DFT results

At the hybrid DFT (HSE06) level, S on O's site in As2O5 (P212121) (site 4a at 0.21 0.22 0.25) shows a (+/0) CTL above the VBM of 1.14 eV and a (+/0) CTL below the CBM of 2.62 eV.
According to DD-RSH-CAM, Al replacing Sb in orthorhombic Sb2O3 (#56) (remark: further charges may be stable) has a (0/2−) CTL above the VBM of 3.23 eV and a (0/2−) CTL below the CBM of 0.62 eV.
At the PBE0 level, the complex formed by S replacing O and Mg replacing Hf in monoclinic HfO2 (#14) (remark: Mg_Hf–S_O(+6) may not be converged; Mg_Hf–S_O(+4) may not be converged) shows a (6+/4+) CTL above the VBM of 1.07 eV.
According to r2SCAN with HSE06 band edges, a F monovacancy in orthorhombic ZrBaF6 (#67) (16o position, fractional coordinates 0.19, 0.13, 0.75) has a (+/0) CTL above the VBM of 7.70 eV, a (+/0) CTL below the CBM of 1.01 eV and a (0/−) CTL above the VBM of 8.37 eV.
At the hybrid DFT (HSE06) level, a H interstitial in HP2-SiS2 shows a (+/−) CTL above the VBM of 2.35 eV and a (+/−) CTL below the CBM of 1.51 eV.
According to DD-RSH-CAM, N replacing O in triclinic VZn2BiO6 (#2) (crystallographic site 2i, (x, y, z) = (0.44, 0.62, 0.19)) has a (+/0) CTL above the VBM of 0.74 eV, a (+/0) CTL below the CBM of 4.43 eV, a (0/−) CTL above the VBM of 2.08 eV and a (0/−) CTL below the CBM of 3.09 eV.
At the r2SCAN+rVV10 with HSE06 band edges level, N replacing Se in monoclinic Na3SiSe4 (#14) (4e (0.48, 0.15, 0.22)) shows a (+/0) CTL above the VBM of 0.20 eV, a (+/0) CTL below the CBM of 2.54 eV, a (0/−) CTL above the VBM of 1.33 eV and a (0/−) CTL below the CBM of 1.40 eV.
At the DFT (r2SCAN) level, Mg replacing Si in N57.14Si42.86 glass (mean of the individual site values) (remark: the same calculation in HSE06 failed its lab check in oxides; a learned potential made the glass) shows a (−/2−) CTL above the VBM of 0.59 eV.
At the hybrid DFT (HSE06) level, Si replacing Al in monoclinic ordered Ga0.25Al0.75N (#8) (at (0.5, 0, 0.5), Wyckoff 2a) shows a (+/0) CTL above the VBM of 4.84 eV and a (+/0) CTL below the CBM of 0.05 eV.
At the r2SCAN with HSE06 band edges level, F replacing O in hexagonal Ga2CuAgO4 (#187) (2g site at (0, 0, 0.18)) shows a (+/0) CTL above the VBM of 1.58 eV and a (+/0) CTL below the CBM of 0.06 eV.
At the hybrid DFT (HSE06) level, interstitial O in PrInO3 (Pnma) (remark: 4f levels left out) shows a (+/0) CTL above the VBM of 0.51 eV, a (+/0) CTL below the CBM of 3.70 eV, a (0/2−) CTL above the VBM of 2.28 eV and a (0/2−) CTL below the CBM of 1.93 eV.
At the hybrid DFT (HSE06) level, F on Se's site in GaSe (P-6m2) (site 2g at 0 0 0.35) shows a (+/0) CTL above the VBM of 0.85 eV, a (+/0) CTL below the CBM of 0.99 eV, a (0/−) CTL above the VBM of 0.91 eV and a (0/−) CTL below the CBM of 0.93 eV.
According to hybrid DFT (HSE06), Cu vacancy in CuZnGaSe3 (Cm) has a (0/−) CTL above the VBM of 0.04 eV and a (0/−) CTL below the CBM of 1.15 eV.
At the r2SCAN with HSE06 band edges level, N replacing Te in monoclinic ordered CuAlTe0.5Se1.5 (#5) shows a (0/−) CTL above the VBM of 0.08 eV and a (0/−) CTL below the CBM of 2.01 eV.
At the hybrid DFT (HSE06) level, F replacing O in monoclinic TiAs2O7 (#15) (8f site, fractional coordinates 0.11, 0.18, 0.13) shows a (+/−) CTL above the VBM of 3.43 eV and a (+/−) CTL below the CBM of 1.15 eV.
At the DD-RSH-CAM level, Li replacing Zn in orthorhombic Be2ZnS3 (#43) (remark: further charges may be stable) shows a (+/−) CTL above the VBM of 0.65 eV and a (+/−) CTL below the CBM of 4.04 eV.
At the hybrid DFT (HSE06) level, interstitial H in Ra2B5O9I (Pnn2) shows a (+/−) CTL above the VBM of 3.20 eV and a (+/−) CTL below the CBM of 2.15 eV.
At the hybrid DFT (HSE06) level, Ru vacancy in B20 RuGe (P213) shows a (0/−) CTL above the VBM of 0.00 eV, a (0/−) CTL below the CBM of 0.61 eV, a (−/2−) CTL above the VBM of 0.03 eV and a (−/2−) CTL below the CBM of 0.58 eV.
According to r2SCAN+rVV10 with HSE06 band edges, a Ga-on-Zn antisite in monoclinic GaZnAgTe3 (#8) has a (+/0) CTL above the VBM of 0.96 eV and a (+/0) CTL below the CBM of 0.01 eV.
At the r2SCAN with HSE06 band edges level, Sn on Ag's site in AgSnO(AsO4) (C2/c) (remark: further charges may be stable) shows a (+/0) CTL above the VBM of 2.25 eV and a (+/0) CTL below the CBM of 0.04 eV.
At the r2SCAN with HSE06 band edges level, a Si monovacancy in trigonal MgCa2BaSi2O8 (#147) shows a (0/−) CTL above the VBM of 2.81 eV, a (0/−) CTL below the CBM of 4.12 eV, a (−/3−) CTL above the VBM of 3.07 eV, a (−/3−) CTL below the CBM of 3.87 eV, a (3−/4−) CTL above the VBM of 3.50 eV and a (3−/4−) CTL below the CBM of 3.44 eV.
At the DD-RSH-CAM level, S vacancy in Ga2TeS2 (Cc) (site 4a at 0.19 0.09 0.61) (remark: further charges may be stable) shows a (2+/0) CTL above the VBM of 0.55 eV, a (2+/0) CTL below the CBM of 2.35 eV, a (0/2−) CTL above the VBM of 2.23 eV and a (0/2−) CTL below the CBM of 0.67 eV.
At the r2SCAN with HSE06 band edges level, Ho replacing Na in monoclinic ordered K1.5Na0.5ThO3 (#15) (remark: further charges may be stable; 4f levels left out) shows a (2+/+) CTL above the VBM of 4.35 eV and a (2+/+) CTL below the CBM of 0.92 eV.
At the DD-RSH-CAM level, an Ag interstitial in monoclinic Ga2O3 (remark: further charges may be stable) shows a (3+/2+) CTL above the VBM of 1.26 eV, a (3+/2+) CTL below the CBM of 4.47 eV, a (2+/+) CTL above the VBM of 1.83 eV, a (2+/+) CTL below the CBM of 3.90 eV, a (+/0) CTL above the VBM of 5.70 eV and a (+/0) CTL below the CBM of 0.03 eV.
At the DD-RSH-CAM level, interstitial O in Ba2Nb2O7 (Cmc21) shows a (+/0) CTL above the VBM of 2.47 eV, a (+/0) CTL below the CBM of 2.98 eV, a (0/2−) CTL above the VBM of 2.98 eV and a (0/2−) CTL below the CBM of 2.47 eV.
At the hybrid DFT (HSE06) level, vanadium replacing Ag in tetragonal AgBaTeF (#129) shows a (2+/+) CTL above the VBM of 0.07 eV, a (2+/+) CTL below the CBM of 2.45 eV, a (+/0) CTL above the VBM of 1.39 eV, a (+/0) CTL below the CBM of 1.13 eV, a (0/−) CTL above the VBM of 2.34 eV and a (0/−) CTL below the CBM of 0.18 eV.
According to hybrid DFT (HSE06), interstitial Se in CdZn4Se5 (I-4m2) has a (+/0) CTL above the VBM of 0.25 eV and a (+/0) CTL below the CBM of 1.86 eV.
According to DD-RSH-CAM, a Te-on-Bi antisite in monoclinic Bi2TeO6 (#14) has a (+/−) CTL above the VBM of 4.37 eV and a (+/−) CTL below the CBM of 1.72 eV.
According to DD-RSH-CAM, interstitial Tb in TbSF (P4/nmm) (remark: further charges may be stable; 4f levels left out) has a (3+/2+) CTL above the VBM of 2.43 eV, a (3+/2+) CTL below the CBM of 0.21 eV, a (2+/+) CTL above the VBM of 2.55 eV, a (2+/+) CTL below the CBM of 0.09 eV, a (+/0) CTL above the VBM of 2.61 eV and a (+/0) CTL below the CBM of 0.02 eV.
At the hybrid DFT (HSE06) level, Si vacancy in BaSi6N8 (Imm2) (site 4d at 0 0.37 0.48) shows a (2−/3−) CTL above the VBM of 2.95 eV, a (2−/3−) CTL below the CBM of 1.57 eV, a (3−/4−) CTL above the VBM of 4.09 eV and a (3−/4−) CTL below the CBM of 0.43 eV.
According to r2SCAN with HSE06 band edges, C replacing O in trigonal SrAs2O6 (#162) (remark: further charges may be stable) has a (+/0) CTL above the VBM of 2.94 eV and a (+/0) CTL below the CBM of 2.65 eV.
At the hybrid DFT (HSE06) level, a Sb-on-Na antisite in cubic Ba4NaSb3O12 (#229) shows a (4+/2+) CTL above the VBM of 1.66 eV and a (4+/2+) CTL below the CBM of 1.93 eV.